With r²SCAN, we obtain for SrNiSi2 (R-3m) a colour CIELAB (L*) of 67, a colour CIELAB (a*) of 0.00, a colour CIELAB (b*) of 3 and a colour CIELAB (C*) of 3.